Task: estimate the r²SCAN+rVV10 result for PuRb3S6Sc2 [C2/m, monoclinic].
Answer: hole mass (along a) 27 m_e and hole mass (along b) 31 m_e

Q: What does r²SCAN+rVV10 give for BiS2Sr4 [Cmcm, orthorhombic]?
A: The hole mass (along c) is 3.8 m_e, the hole mass (along b) is 7.0 m_e and the hole mass (along a) is 10 m_e.

Task: estimate the r²SCAN+rVV10 result for CsGeI6La [P312, trigonal].
Answer: hole mass (in the ab plane) 5.2 m_e and hole mass (along c) 6.0 m_e

Q: What does r²SCAN give for CsCoRhS3 [P21/m]?
A: The hole mass (at 9° from c) is 3.3 m_e, the hole mass (along b) is 5.8 m_e and the hole mass (at 9° from the normal to the bc plane) is 15 m_e.

Task: estimate the r²SCAN+rVV10 result for K2BaCaCl6 [P21/c].
Answer: hole mass (normal to the ab plane) 2.5 m_e, hole mass (along b) 14 m_e and hole mass (along a) 15 m_e

Q: What does r²SCAN+U give for F6Tl2U [Immm, orthorhombic]?
A: The hole mass (along a) is 4.7 m_e, the hole mass (along c) is 8.5 m_e and the hole mass (along b) is 9.1 m_e.

Q: What does r²SCAN+rVV10 give for C13H14O2 [P21, monoclinic]?
A: The hole mass (along a) is 1.5 m_e, the hole mass (along b) is 12 m_e and the hole mass (normal to the ab plane) is 49 m_e.

Q: What does r²SCAN+rVV10 give for C10H11ClO2 [P-1]?
A: The hole mass (at 17° from [101]) is 13 m_e, the hole mass (at 20° from [1−1−1]) is 27 m_e and the hole mass (at 10° from [11−1]) is 38 m_e.

Task: estimate the r²SCAN+rVV10 result for K4SnSiS6 [P1].
Answer: hole mass (at 5° from [11−1]) 4.1 m_e, hole mass (at 17° from [1−11]) 10 m_e and hole mass (at 7° from [1−1−1]) 14 m_e

Task: estimate the r²SCAN+rVV10 result for CO2 [P42/mnm, tetragonal].
Answer: hole mass (in the ab plane) 2.0 m_e

Q: What does r²SCAN+U give for Cd2Cr3O8 [P-1, triclinic]?
A: The hole mass (at 14° from b) is 1.6 m_e, the hole mass (at 14° from the normal to the ab plane) is 4.0 m_e and the hole mass (at 7° from a) is 4.7 m_e.

Q: What does r²SCAN give for KSi [I41/acd, tetragonal]?
A: The hole mass (in the ab plane) is 1.3 m_e and the hole mass (along c) is 1.5 m_e.